Calculated properties

We ran a learned potential, harmonic, at constant volume, on a structure that the potential relaxed and DFT didn't on Cu2Ti2GeO8 (space group C2/m) and found that its harmonic heat capacity at 298 K by a learned potential is 237 J/(mol K).

We ran a learned potential, harmonic, at constant volume, on a structure that the potential relaxed and DFT didn't on Na2MgMnF6 (space group Pna21) and found that its harmonic heat capacity at 298 K by a learned potential is 215 J/(mol K).